Simulation summary

crystal	symmetry	system	theory	remark	tangential stress [GPa]
AgBiOTe	No. 129	[001]–[110] shear strain: +2.25%	r2SCAN	doubtful: the cell may not be fully relaxed	0.551